[r2SCAN+rVV10] magnesium thioindate (MgIn2S4) [R-3m]: m*_DOS (electrons) = 0.21 m_0, conduction-band effective DOS at 300 K = 2.4e+18 per cm³, energy separation between the two lowest conduction bands = 0.84 eV, hole effective mass m_p* = 3.1 m_0, m*_DOS,h = 8.4 m_0, effective density of states in the valence band at 300 K = 6.1e+20 per cm³
[r2SCAN+rVV10] SbPS4 [P21/m]: m*_DOS (electrons) = 1.4 m_0, conduction-band effective DOS at 300 K = 4e+19 per cm³, energy separation between the two lowest conduction bands = 0.25 eV, hole effective mass m_p* = 0.42 m_0, m*_DOS,h = 2.0 m_0, effective density of states in the valence band at 300 K = 6.8e+19 per cm³